DFT results

According to DFT-r2SCAN, Ir4Ni3W2 [C2/m] has a mean atoms-in-molecules (AIM) basin volume for W of 12.5 Å3, a mean atoms-in-molecules (AIM) basin volume for Ni of 10.3 Å3 and a mean atoms-in-molecules (AIM) basin volume for Ir of 16.0 Å3. At the r2SCAN+rVV10 level, PbB2Br8 [C2/c] shows a mean atoms-in-molecules (AIM) basin volume for Pb of 24.2 Å3, a mean atoms-in-molecules (AIM) basin volume for B of 4.5 Å3 and a mean atoms-in-molecules (AIM) basin volume for Br of 35.9 Å3. According to DFT-r2SCAN, Co2Pt5Rh5 [C2/m] has a mean atoms-in-molecules (AIM) basin volume for Co of 9.9 Å3, a mean atoms-in-molecules (AIM) basin volume for Rh of 13.8 Å3 and a mean atoms-in-molecules (AIM) basin volume for Pt of 16.1 Å3. At the r2SCAN+rVV10 level, In2Se6U3 [C2/m] shows a mean atoms-in-molecules (AIM) basin volume for In of 30.4 Å3, a mean atoms-in-molecules (AIM) basin volume for U of 21.8 Å3 and a mean atoms-in-molecules (AIM) basin volume for Se of 35.1 Å3. At the DFT-r2SCAN level, Pd4Zn3Zr2 [C2/m] shows a mean atoms-in-molecules (AIM) basin volume for Zr of 13.3 Å3, a mean atoms-in-molecules (AIM) basin volume for Pd of 18.7 Å3 and a mean atoms-in-molecules (AIM) basin volume for Zn of 13.7 Å3. According to DFT-r2SCAN, HfTiMnFe [F-43m] has a mean atoms-in-molecules (AIM) basin volume for Hf of 15.3 Å3, a mean atoms-in-molecules (AIM) basin volume for Ti of 11.4 Å3, a mean atoms-in-molecules (AIM) basin volume for Mn of 17.9 Å3 and a mean atoms-in-molecules (AIM) basin volume for Fe of 18.4 Å3. According to DFT-r2SCAN, InNa2Pt3 [R-3m] has a mean atoms-in-molecules (AIM) basin volume for Na of 8.8 Å3, a mean atoms-in-molecules (AIM) basin volume for Pt of 25.5 Å3 and a mean atoms-in-molecules (AIM) basin volume for In of 19.5 Å3. At the r2SCAN+U level, CsF6NaPu [P-31c] shows a mean atoms-in-molecules (AIM) basin volume for Cs of 38.3 Å3, a mean atoms-in-molecules (AIM) basin volume for Na of 8.3 Å3, a mean atoms-in-molecules (AIM) basin volume for Pu of 16.8 Å3 and a mean atoms-in-molecules (AIM) basin volume for F of 18.8 Å3. At the DFT-r2SCAN level, As2Ga2K2O7 [Imm2] shows a mean atoms-in-molecules (AIM) basin volume for K of 22.3 Å3, a mean atoms-in-molecules (AIM) basin volume for Ga of 9.4 Å3, a mean atoms-in-molecules (AIM) basin volume for As of 20.7 Å3 and a mean atoms-in-molecules (AIM) basin volume for O of 17.5 Å3. According to r2SCAN+rVV10, Bi2Fr2Pd [Cmcm] has a mean atoms-in-molecules (AIM) basin volume for Fr of 45.1 Å3, a mean atoms-in-molecules (AIM) basin volume for Pd of 24.9 Å3 and a mean atoms-in-molecules (AIM) basin volume for Bi of 46.5 Å3. According to DFT-r2SCAN, EuNaP2Pt2 [P6_3/mmc] has a mean atoms-in-molecules (AIM) basin volume for Na of 9.3 Å3, a mean atoms-in-molecules (AIM) basin volume for Eu of 18.1 Å3, a mean atoms-in-molecules (AIM) basin volume for Pt of 26.4 Å3 and a mean atoms-in-molecules (AIM) basin volume for P of 20.8 Å3. At the r2SCAN+U level, trilayer nickelate Nd4Ni3O10 [P2_1/c] shows a mean atoms-in-molecules (AIM) basin volume for Nd of 15.9 Å3, a mean atoms-in-molecules (AIM) basin volume for Ni of 7.4 Å3 and a mean atoms-in-molecules (AIM) basin volume for O of 11.7 Å3. At the r2SCAN+rVV10 level, I6KSn2 [C2/m] shows a mean atoms-in-molecules (AIM) basin volume for K of 23.6 Å3, a mean atoms-in-molecules (AIM) basin volume for Sn of 26.0 Å3 and a mean atoms-in-molecules (AIM) basin volume for I of 52.4 Å3. According to DFT-r2SCAN, Ag7In4Mg [P-1] has a mean atoms-in-molecules (AIM) basin volume for Mg of 7.1 Å3, a mean atoms-in-molecules (AIM) basin volume for Ag of 21.0 Å3 and a mean atoms-in-molecules (AIM) basin volume for In of 21.6 Å3. According to DFT-r2SCAN, NbW [Cmmm] has a mean atoms-in-molecules (AIM) basin volume for Nb of 14.9 Å3 and a mean atoms-in-molecules (AIM) basin volume for W of 18.6 Å3. According to DFT-r2SCAN, Hf9SeW4 [P6_3/mmc] has a mean atoms-in-molecules (AIM) basin volume for Hf of 18.5 Å3, a mean atoms-in-molecules (AIM) basin volume for W of 23.3 Å3 and a mean atoms-in-molecules (AIM) basin volume for Se of 24.5 Å3. At the DFT-r2SCAN level, Ni2PdSc6 [Immm] shows a mean atoms-in-molecules (AIM) basin volume for Sc of 14.9 Å3, a mean atoms-in-molecules (AIM) basin volume for Ni of 24.1 Å3 and a mean atoms-in-molecules (AIM) basin volume for Pd of 35.8 Å3. According to DFT-r2SCAN, AgBaGa [P2_13] has a mean atoms-in-molecules (AIM) basin volume for Ba of 30.7 Å3, a mean atoms-in-molecules (AIM) basin volume for Ag of 29.8 Å3 and a mean atoms-in-molecules (AIM) basin volume for Ga of 26.5 Å3. According to DFT-r2SCAN, Ga4Pd3PtY2 [P-4m2] has a mean atoms-in-molecules (AIM) basin volume for Y of 15.9 Å3, a mean atoms-in-molecules (AIM) basin volume for Pd of 21.7 Å3, a mean atoms-in-molecules (AIM) basin volume for Pt of 23.3 Å3 and a mean atoms-in-molecules (AIM) basin volume for Ga of 15.5 Å3. According to DFT-r2SCAN, Ce2Ni3OsSi4 [P-4m2] has a mean atoms-in-molecules (AIM) basin volume for Ce of 18.4 Å3, a mean atoms-in-molecules (AIM) basin volume for Ni of 14.1 Å3, a mean atoms-in-molecules (AIM) basin volume for Os of 22.0 Å3 and a mean atoms-in-molecules (AIM) basin volume for Si of 13.8 Å3. According to DFT-r2SCAN, CaP3Ru4 [P4/mmm] has a mean atoms-in-molecules (AIM) basin volume for Ca of 12.7 Å3, a mean atoms-in-molecules (AIM) basin volume for Ru of 16.0 Å3 and a mean atoms-in-molecules (AIM) basin volume for P of 15.4 Å3. According to DFT-r2SCAN, ordered Hf0.5Zr1.5Cu [P4/mmm] has a mean atoms-in-molecules (AIM) basin volume for Hf of 22.6 Å3, a mean atoms-in-molecules (AIM) basin volume for Zr of 17.6 Å3 and a mean atoms-in-molecules (AIM) basin volume for Cu of 19.1 Å3. According to DFT-r2SCAN, Au3Cs2Rb [P4/mmm] has a mean atoms-in-molecules (AIM) basin volume for Cs of 35.8 Å3, a mean atoms-in-molecules (AIM) basin volume for Rb of 27.1 Å3 and a mean atoms-in-molecules (AIM) basin volume for Au of 41.9 Å3. According to DFT-r2SCAN, YMg14Ti [Pm] has a mean atoms-in-molecules (AIM) basin volume for Y of 22.0 Å3, a mean atoms-in-molecules (AIM) basin volume for Mg of 21.3 Å3 and a mean atoms-in-molecules (AIM) basin volume for Ti of 47.5 Å3. At the r2SCAN+rVV10 level, Ca5Po6Sr [C2/m] shows a mean atoms-in-molecules (AIM) basin volume for Sr of 20.5 Å3, a mean atoms-in-molecules (AIM) basin volume for Ca of 15.5 Å3 and a mean atoms-in-molecules (AIM) basin volume for Po of 54.1 Å3. At the DFT-r2SCAN level, Au3Ga3La [Pmmn] shows a mean atoms-in-molecules (AIM) basin volume for La of 21.8 Å3, a mean atoms-in-molecules (AIM) basin volume for Au of 23.6 Å3 and a mean atoms-in-molecules (AIM) basin volume for Ga of 15.1 Å3. At the DFT-r2SCAN level, AgO6WZn2 [P2_1/c] shows a mean atoms-in-molecules (AIM) basin volume for Ag of 14.9 Å3, a mean atoms-in-molecules (AIM) basin volume for Zn of 9.6 Å3, a mean atoms-in-molecules (AIM) basin volume for W of 8.6 Å3 and a mean atoms-in-molecules (AIM) basin volume for O of 11.8 Å3. At the DFT-r2SCAN level, CrIr3Rh [Cm] shows a mean atoms-in-molecules (AIM) basin volume for Cr of 9.3 Å3, a mean atoms-in-molecules (AIM) basin volume for Rh of 13.6 Å3 and a mean atoms-in-molecules (AIM) basin volume for Ir of 15.5 Å3. According to DFT-r2SCAN, AgPd14Sn [P4/mmm] has a mean atoms-in-molecules (AIM) basin volume for Pd of 15.4 Å3, a mean atoms-in-molecules (AIM) basin volume for Ag of 14.8 Å3 and a mean atoms-in-molecules (AIM) basin volume for Sn of 14.8 Å3. At the DFT-r2SCAN level, H2STh [Pmmn] shows a mean atoms-in-molecules (AIM) basin volume for Th of 19.3 Å3, a mean atoms-in-molecules (AIM) basin volume for H of 6.9 Å3 and a mean atoms-in-molecules (AIM) basin volume for S of 24.3 Å3. At the DFT-r2SCAN level, NiSb2Sm [P4/nmm] shows a mean atoms-in-molecules (AIM) basin volume for Sm of 19.2 Å3, a mean atoms-in-molecules (AIM) basin volume for Ni of 14.4 Å3 and a mean atoms-in-molecules (AIM) basin volume for Sb of 29.1 Å3. At the r2SCAN+rVV10 level, BaHo2S4 [Pnma] shows a mean atoms-in-molecules (AIM) basin volume for Ba of 25.5 Å3, a mean atoms-in-molecules (AIM) basin volume for Ho of 15.3 Å3 and a mean atoms-in-molecules (AIM) basin volume for S of 29.9 Å3.